{"compound": "trigonal LaInTeO6", "space_group": "P-31c, no. 163", "method": "r²SCAN", "m*_DOS (electrons) [m₀]": 0.51, "electron effective density of states (Nc) at 300 K [cm⁻³]": 9e+18, "energy offset of the second conduction band from the first [eV]": 0.71, "hole effective mass mp* [m₀]": 5.0, "valence band DOS mass [m₀]": 9.5, "effective density of states at the valence band edge at 300 K [cm⁻³]": 7.3e+20}
{"compound": "orthorhombic Ba2NbWN5 (barium niobium tungsten nitride)", "space_group": "Cmc21, no. 36", "method": "r²SCAN", "m*_DOS (electrons) [m₀]": 3.0, "electron effective density of states (Nc) at 300 K [cm⁻³]": 1.3e+20, "energy offset of the second conduction band from the first [eV]": 0.00, "hole effective mass mp* [m₀]": 2.3, "valence band DOS mass [m₀]": 3.7, "effective density of states at the valence band edge at 300 K [cm⁻³]": 1.8e+20}
{"compound": "tetragonal Rb2AsCl5", "space_group": "I4mm, no. 107", "method": "r²SCAN+rVV10", "m*_DOS (electrons) [m₀]": 2.8, "electron effective density of states (Nc) at 300 K [cm⁻³]": 1.2e+20, "energy offset of the second conduction band from the first [eV]": 0.58, "hole effective mass mp* [m₀]": 2.3, "valence band DOS mass [m₀]": 5.9, "effective density of states at the valence band edge at 300 K [cm⁻³]": 3.6e+20}
{"compound": "trigonal TmCdInCl6 (thulium cadmium indium chloride)", "space_group": "P-31c, no. 163", "method": "r²SCAN+rVV10", "m*_DOS (electrons) [m₀]": 0.70, "electron effective density of states (Nc) at 300 K [cm⁻³]": 1.5e+19, "energy offset of the second conduction band from the first [eV]": 0.16, "hole effective mass mp* [m₀]": 1.3, "valence band DOS mass [m₀]": 1.9, "effective density of states at the valence band edge at 300 K [cm⁻³]": 6.6e+19}
{"compound": "rhombohedral Li4ErY3Se8 (lithium erbium yttrium selenide)", "space_group": "R-3m, no. 166", "method": "r²SCAN", "m*_DOS (electrons) [m₀]": 0.91, "electron effective density of states (Nc) at 300 K [cm⁻³]": 2.2e+19, "energy offset of the second conduction band from the first [eV]": 0.01, "hole effective mass mp* [m₀]": 0.77, "valence band DOS mass [m₀]": 2.1, "effective density of states at the valence band edge at 300 K [cm⁻³]": 7.8e+19}
{"compound": "rhombohedral Li6OCl4", "space_group": "R-3c, no. 167", "method": "r²SCAN", "m*_DOS (electrons) [m₀]": 0.51, "electron effective density of states (Nc) at 300 K [cm⁻³]": 9.2e+18, "energy offset of the second conduction band from the first [eV]": 1.44, "hole effective mass mp* [m₀]": 1.5, "valence band DOS mass [m₀]": 11, "effective density of states at the valence band edge at 300 K [cm⁻³]": 9.4e+20}
{"compound": "Cs3Re4O4(PO4)3", "space_group": "P-43m", "method": "r²SCAN", "m*_DOS (electrons) [m₀]": 4.9, "electron effective density of states (Nc) at 300 K [cm⁻³]": 2.7e+20, "energy difference from the first conduction band to the next with the same spin [eV]": 0.24, "spin splitting between the conduction band edges [eV]": 0.35, "hole effective mass mp* [m₀]": 7.9, "valence band DOS mass [m₀]": 6.0}
{"compound": "cubic ordered Mg0.25Zn0.75S", "space_group": "P-43m, no. 215", "method": "r²SCAN", "m*_DOS (electrons) [m₀]": 0.22, "electron effective density of states (Nc) at 300 K [cm⁻³]": 2.5e+18, "energy offset of the second conduction band from the first [eV]": 0.84, "hole effective mass mp* [m₀]": 0.92, "valence band DOS mass [m₀]": 2.7, "effective density of states at the valence band edge at 300 K [cm⁻³]": 1.1e+20}
{"compound": "orthorhombic CdHf2TeO8", "space_group": "Cmmm, no. 65", "method": "r²SCAN", "m*_DOS (electrons) [m₀]": 1.1, "electron effective density of states (Nc) at 300 K [cm⁻³]": 2.8e+19, "energy offset of the second conduction band from the first [eV]": 1.91, "hole effective mass mp* [m₀]": 1.1, "valence band DOS mass [m₀]": 2.6, "effective density of states at the valence band edge at 300 K [cm⁻³]": 1.1e+20}
{"compound": "IrCdTlH6", "space_group": "P312", "method": "r²SCAN", "m*_DOS (electrons) [m₀]": 0.72, "electron effective density of states (Nc) at 300 K [cm⁻³]": 1.5e+19, "energy offset of the second conduction band from the first [eV]": 2.94, "hole effective mass mp* [m₀]": 0.81, "valence band DOS mass [m₀]": 2.6, "effective density of states at the valence band edge at 300 K [cm⁻³]": 1.1e+20}
{"compound": "monoclinic Rb2AgInBr6 (rubidium silver indium bromide)", "space_group": "P21/c, no. 14", "method": "r²SCAN+rVV10", "m*_DOS (electrons) [m₀]": 0.37, "electron effective density of states (Nc) at 300 K [cm⁻³]": 5.7e+18, "energy offset of the second conduction band from the first [eV]": 1.63, "hole effective mass mp* [m₀]": 0.99, "valence band DOS mass [m₀]": 3.3, "effective density of states at the valence band edge at 300 K [cm⁻³]": 1.5e+20}
{"compound": "K4Mg3VF12", "space_group": "Im-3m", "method": "r²SCAN+U", "m*_DOS (electrons) [m₀]": 0.33, "electron effective density of states (Nc) at 300 K [cm⁻³]": 4.8e+18, "energy difference from the first conduction band to the next with the same spin [eV]": 0.91, "spin splitting between the conduction band edges [eV]": 0.14, "valence band DOS mass [m₀]": 47, "effective density of states at the valence band edge at 300 K [cm⁻³]": 8e+21}